Simulation summary

## MoO2(NO3)2 (molybdenyl nitrate) (P2_1/c), (10-1) surface, terminated by half a plane of O over N, 2 O, O, Mo, O, half a plane of O and 2 O
r2SCAN+rVV10 results
shift of the outer O atoms toward the vacuum, relative to the slab midplane: -0.05 angstrom

## InGa2N3 (Cmc2_1), at 300 K
DFT-r2SCAN results
median MFP of heat-carrying phonons: 440 nm
median phonon group velocity (heat-carrying modes): 3.4 km s⁻¹
median τ of heat-carrying phonons: 95 ps

## orpiment (arsenic trisulfide)
r2SCAN+rVV10 and r2SCAN results
frequency of the strongest IR mode: 282 1/cm
integrated molar absorption coefficient of the strongest IR band: 515 km/mol
total infrared absorption intensity: 1155 km/mol
ωLO,max: 396 1/cm

## Cu2Sb-type manganese aluminum germanide, isolated As impurity
DFT-r2SCAN results
remark: it replaces Ge; with a chemical potential of 0.0 eV for the replaced atom
solution enthalpy referenced to the pure solute element: -0.09 eV

## Hf2IrAl3 (R-3m), (21-31) surface
DFT-r2SCAN results
surface energy σ: 2.15 J m-2

## Sr3Au4Cu2 (C2/m), Zn_Cu defect, 1 in 6
DFT-PBEsol results
energy of substitution: -0.41 eV

## SrGeTeO6 (P312), N_O defect
r2SCAN with HSE06 band edges results
zero-phonon line energy E_ZPL for capture of a hole by the defect with charge -1: 3.14 eV
Franck–Condon shift for hole capture at charge -1: 1.21 eV
mean phonon energy ħω for hole capture at q = -1: 60 meV
lower-bound estimate of the Huang–Rhys parameter S for hole trapping in charge state -1: 20.2
classical activation barrier to radiationless hole capture at a centre of charge -1: 0.77 eV
free-to-bound emission peak (radiative hole capture, initial q = -1): 1.93 eV

## Ba3Au8 (Immm)
DFT-r2SCAN results
free-carrier plasma energy without interband screening: 3.34 eV
lowest bare plasma energy over all polarisations: 2.45 eV
lowest plasmon energy: 7.17 eV
−Re(ε)/Im(ε) at a wavelength of 633 nm: 0.37
fraction of incident sunlight absorbed by an opaque specimen: 48 %
T_vis of a 10 nm film: 44 %